First-principles data

Crystal	Symmetry	Functional	Result
ScTe2	C2/m	r2SCAN+rVV10	solar absorptance αs (opaque) 57 %; luminous transmittance T_lum for a 10 nm thin film 25 %; spectral width of the hyperbolic regime 0.00 eV; mean ε2 over 800–2500 nm (interband only, no Drude term) 8.4
Ag5AuSe4	C2/m	r²SCAN	solar absorptance αs (opaque) 57 %; luminous transmittance T_lum for a 10 nm thin film 47 %; spectral width of the hyperbolic regime 0.00 eV; mean ε2 over 800–2500 nm (interband only, no Drude term) 21
HfSTe	C2/m	r2SCAN+rVV10	solar absorptance αs (opaque) 68 %; luminous transmittance T_lum for a 10 nm thin film 41 %; spectral width of the hyperbolic regime 0.00 eV; mean ε2 over 800–2500 nm (interband only, no Drude term) 4.5
CuInSSe2Ti	Cmcm	r²SCAN	solar absorptance αs (opaque) 56 %; luminous transmittance T_lum for a 10 nm thin film 37 %; spectral width of the hyperbolic regime 0.00 eV; mean ε2 over 800–2500 nm (interband only, no Drude term) 16
Sr2NiO3Cl	P4/nmm	r2SCAN+U	solar absorptance αs (opaque) 81 %; luminous transmittance T_lum for a 10 nm thin film 80 %; spectral width of the hyperbolic regime 0.16 eV; mean ε2 over 800–2500 nm (interband only, no Drude term) 6.2
Br3SbYb3	Pm-3m	r2SCAN+rVV10	solar absorptance αs (opaque) 80 %; luminous transmittance T_lum for a 10 nm thin film 70 %; mean ε2 over 800–2500 nm (interband only, no Drude term) 5.1
Au3Cs2Tl	Pmma	r²SCAN	solar absorptance αs (opaque) 52 %; luminous transmittance T_lum for a 10 nm thin film 30 %; spectral width of the hyperbolic regime 0.00 eV; mean ε2 over 800–2500 nm (interband only, no Drude term) 16
As2PdY2	P6_3mc	r²SCAN	solar absorptance αs (opaque) 55 %; luminous transmittance T_lum for a 10 nm thin film 35 %; spectral width of the hyperbolic regime 0.00 eV; mean ε2 over 800–2500 nm (interband only, no Drude term) 8.5
Ag3AuTe2	Ibam	r2SCAN+rVV10	solar absorptance αs (opaque) 57 %; luminous transmittance T_lum for a 10 nm thin film 29 %; spectral width of the hyperbolic regime 0.00 eV; mean ε2 over 800–2500 nm (interband only, no Drude term) 7.5
Al9Ir3Zr2	Cmcm	r²SCAN	solar absorptance αs (opaque) 48 %; luminous transmittance T_lum for a 10 nm thin film 19 %; spectral width of the hyperbolic regime 0.00 eV; mean ε2 over 800–2500 nm (interband only, no Drude term) 20
Ag3SeTe	R32	r²SCAN	solar absorptance αs (opaque) 61 %; spectral width of the hyperbolic regime 0.69 eV; mean ε2 over 800–2500 nm (interband only, no Drude term) 24
Ag2BaBi2O6	C2/m	r²SCAN	solar absorptance αs (opaque) 80 %; luminous transmittance T_lum for a 10 nm thin film 82 %; spectral width of the hyperbolic regime 0.50 eV; mean ε2 over 800–2500 nm (interband only, no Drude term) 5.1
HfSe	I4_1md	r²SCAN	solar absorptance αs (opaque) 50 %; luminous transmittance T_lum for a 10 nm thin film 28 %; spectral width of the hyperbolic regime 0.00 eV; mean ε2 over 800–2500 nm (interband only, no Drude term) 21
Cu2GeO3	Imm2	r²SCAN	solar absorptance αs (opaque) 82 %; luminous transmittance T_lum for a 10 nm thin film 79 %; spectral width of the hyperbolic regime 0.00 eV; mean ε2 over 800–2500 nm (interband only, no Drude term) 1.4
CuPt-ordered AsIn2Sb	-	r2SCAN+rVV10	solar absorptance αs (opaque) 62 %; luminous transmittance T_lum for a 10 nm thin film 35 %; spectral width of the hyperbolic regime 0.00 eV; mean ε2 over 800–2500 nm (interband only, no Drude term) 2.8
SiSn2Sr6	P-62m	r²SCAN	solar absorptance αs (opaque) 55 %; luminous transmittance T_lum for a 10 nm thin film 27 %; spectral width of the hyperbolic regime 0.00 eV; mean ε2 over 800–2500 nm (interband only, no Drude term) 5.8